Computed values

[the study of adsorption in HSE06+D4 (starting from r2SCAN's structures)] BCa2Pt6(111) surface in Fm-3m: adsorption energy of H by HSE06+D4 = -1.15 eV, adsorption energy of CO by HSE06+D4 = -2.39 eV, adsorption energy of H less that of CO by HSE06+D4 = 1.25 eV
[the study of adsorption in HSE06+D4 (starting from r2SCAN's structures)] B3Re2(10-10) surface in P6_3/mmc: adsorption energy of H by HSE06+D4 = -1.10 eV, adsorption energy of CO by HSE06+D4 = -2.82 eV, adsorption energy of H less that of CO by HSE06+D4 = 1.72 eV
[the study of adsorption in HSE06+D4 (starting from r2SCAN's structures)] InScTe3(11-20) surface in R3m, slab: large (remark: at this coverage): adsorption energy of H by HSE06+D4 = 0.56 eV
[the study of adsorption in HSE06+D4 (starting from r2SCAN's structures)] CuLa(101) surface in Pnma: adsorption energy of H by HSE06+D4 = -0.81 eV